Simulation summary

rev-vdW-DF2 gives monoclinic Ga2InS2Se in Cm a cell volume V (Z = 4) of 597.6 Å³ and a volume per atom of 24.90 Å³.
TPSS predicts that orthorhombic Mo5WC6 in Amm2 has a cell volume V (Z = 2) of 249.9 Å³.
GGA-PBEsol gives tetragonal PtCo4Fe5 in P4/mmm a cell volume V of 114.6 Å³ and a number of atoms in the cell of 10.
SevenNet-l3i5 (machine-learned potential) predicts that orthorhombic Ga2BaB2O7 in Cmcm has a cell volume V (48 atoms) of 618.7 Å³.